Simulation summary

## Ti2ZnGa3(1 3 1) in Cmmm
r2SCAN results
remark: on (131), with the saddle 0.21 eV below the gas
ΔE‡_diss from H2O(g) (r²SCAN): 0.00 eV